DFT results

With r2SCAN+rVV10, we obtain for Co3 Pt1 Se8 [No. 12] a mean imaginary dielectric constant ε₂ due to interband transitions at wavelengths of 800 to 2500 nm of 24.
With HSE06, we obtain for As12 Gd1 Sb11 Te36 [No. 8] a calculated energy gap of 0.69 eV.
Calculations on holes in Ba2Sb2O2Se3 [C2/m] with HSE06+SOC yield a thermoelectric power at 900 K and a carrier density of 1e+18 cm⁻³ of 651 uV/K, a thermoelectric power at 900 K and a carrier density of 1e+19 cm⁻³ of 454 uV/K, a thermoelectric power at 900 K and a carrier density of 1e+20 cm⁻³ of 262 uV/K and a thermoelectric power at 900 K and a carrier density of 1e+21 cm⁻³ of 97 uV/K.
Calculations on neutral selenium on the tantalum site in a sheet of Se2 Ta1 (36 atoms per supercell) with SCAN+rVV10 yield a calculated gap between the highest occupied and lowest unoccupied levels of 0.000 eV.
With r2SCAN, we obtain for C2 Hf3 Sn2 Zr1 [No. 156] a DOS-weighted average of E − EF over occupied Sn 5p states of -3.31 eV, a C 2p electron count per atom (filled states) of 3.3 and a DOS-weighted average of E − EF over occupied C 2p states of -3.83 eV.
With PET-OMat-S (machine-learned potential), we obtain for Al1 C2 Nb2 Ti1 [No. 156] a ΔHf of -0.65 eV/atom.
Calculations on a (001) slab of aeschynite-type YCrWO₆ (outermost layer a half layer of YO₂, subsurface O, from the bulk band edges) with r2SCAN+U yield a surface electron affinity (EA) of 3.27 eV.
With HSE06, we obtain for Si on Al's site next to a vacancy of Al in alpha-Al2O3 [R-3c] (remark: Si_Al–v_Al(-4) may not be converged; Si_Al–v_Al can rearrange into a lower defect) a metastable (-4/-3) charge transition level above the VBM of 7.59 eV and a metastable (-4/-3) charge transition level below the CBM of 0.52 eV.
With r2SCAN, we obtain for Cr1 Ni3 Rh4 [No. 51] a V/N of 12.6 A^3/atom.
With HSE06, we obtain for V3Te3I [P3m1] a calculated smallest valence-to-conduction band separation at the same k-point of 1.21 eV.
Calculations on a neutral vacant oxygen site in Egyptian blue (CaCuSi₄O₁₀) (Wyckoff position 16g (0.01, 0.15, 0.08), O-rich limit) with r2SCAN yield an E_f of 5.24 eV.
Calculations on Mg2 O4 Tc1 [No. 44] with r2SCAN yield a magnetic moment per atom of 0.00 Bohr magnetons per atom.
Calculations on Ag1 Pd9 Sc2 [No. 123] with r2SCAN yield a PDOS(EF) of scandium 3d orbitals per eV per atom of Sc of 0.49, a PDOS(EF) of palladium 4d orbitals per eV per atom of Pd of 0.78 and a PDOS(EF) of silver 4d orbitals per eV per atom of Ag of 0.16.
Calculations on CaEuRh2In4 [Amm2] with r2SCAN yield a ρλ product along the least favorable axis of 26.8 ×10⁻¹⁶ Ω m².
With HSE06, we obtain for Hf2 O8 Si1 Ti1 [No. 35] (biaxially strained by -3% in the (001) plane, cell otherwise fixed) a calculated energy gap of 3.93 eV.
Calculations on Au1 Ba1 Ge1 [No. 194] with PBEsol yield an electrical resistivity at 300 K of 60.0 uOhm cm.
Calculations on Pt1 Si2 [No. 58] with r2SCAN yield an average Pt vibrational frequency ωav of 122 cm-1 and an average Si vibrational frequency ωav of 298 cm-1.
With HISS, we obtain for Co1 Ni1 Zr2 [No. 11] a V/N of 16.0 A^3/atom.
Calculations on Al1 Fe1 O6 Te1 [No. 163] with r2SCAN+U yield a V/N of 10.2 A^3/atom.
Calculations on Al1 Ca1 Ge2 [No. 164] with r2SCAN (remark: metallic, and in good metals electrons carry most of the heat) yield a ratio of bulk modulus to shear modulus of 1.47, a longitudinal wave speed cL of 5.36 km s⁻¹, a transverse acoustic velocity of 3.20 km s⁻¹, an average sound speed v_avg of 3.54 km s⁻¹, a T_Debye of 376 K and a minimum phonon thermal conductivity of 0.83 W/(m·K).
With r2SCAN, we obtain for Al1 Ge1 Hf4 N2 [No. 187] a V/N of 15.4 A^3/atom.
Calculations on O6 Si1 Zr2 [No. 2] with r2SCAN yield a ΔHf of -3.49 eV/atom.
Calculations on Ca1 O6 Ru2 [No. 162] (evaluated at temperature T = 600 K) with r2SCAN yield a phonon thermal conductivity of 4.1 W/(m·K), a lattice thermal conductivity κ_pure of isotopically pure material of 4.1 W/(m·K), a κ_lat (grain size 100 nm) of 3.4 W/(m·K), a lattice thermal diffusivity of 1.4 mm²/s, a volumetric heat capacity at constant volume of 3.03 MJ/(m³ K) and an anharmonic phonon linewidth as a percentage of phonon frequency (weighted by heat capacity) of 2.9.
With r2SCAN shifted to the HSE06 gap, we obtain for H1 K1 O3 Se1 [No. 2] a n∞ of 1.71, an ε∞ of 2.92, an index of refraction at 589 nm of 1.73, a long-wavelength birefringence of 0.121, a double refraction for 589 nm light of 0.131 and a Vd of 42.